| compound | theory | remark | Allen-Feldman thermal conductivity (600 K) [W/(m K)] |
|---|---|---|---|
| a-(In2O3)0.653(ZnO)0.347 | r2SCAN+rVV10 | a learned potential made the glass; this method failed its lab check; its conductivities tend to be low | 0.929 |